DFT results

AgBS<sub>2</sub> (#122) by DFT-r2SCAN -> rigidity modulus 26.5 GPa, elastic modulus 73.0 GPa, Poisson's ratio (μ) 0.38, mass density 4.70 g/cc, bulk modulus B 97.1 GPa, universal anisotropy index A^U 0.64
rock-salt scandium monoantimonide (#225) by DFT-r2SCAN -> computed E<sub>g</sub> 0.00 eV
RuSeS (Pmn21) by DFT-r2SCAN -> static dielectric constant ε<sub>0</sub> 19.9
Mg<sub>4</sub>ZnS<sub>2</sub>Se<sub>3</sub> (#44), +1.5% biaxial strain in the (001) plane, other dimensions held by DFT-PBEsol -> static dielectric constant ε<sub>0</sub> 7.8